First-principles data

r²SCAN predicts that ClO5YZr2 (P2_1/c) has a net moment of 0.00 μB/formula unit.